Computed values

Gd1.25Bi0.75Sn2O7 [Fd-3m], random alloy by r2SCAN meta-GGA (remark: The cell didn't keep the structure that is given, since the atoms of one kind of site moved 0.17 Å together, so its values are those of a distorted form) → enthalpy of mixing -4.4 meV atom⁻¹, regular-solution interaction parameter -0.103 eV per shared site, D_calc 7.95 g/cc, relative volume of mixing ΔV_mix/V_Vegard 0.5 %
ZnAlGe₂As₄ [Fmm2] by r2SCAN meta-GGA → elastic stiffness constant C11 96.3 GPa, elastic stiffness constant C12 50.0 GPa, elastic stiffness constant C13 32.5 GPa, elastic stiffness constant C22 120 GPa, elastic stiffness constant C23 60.1 GPa, elastic stiffness constant C33 79.1 GPa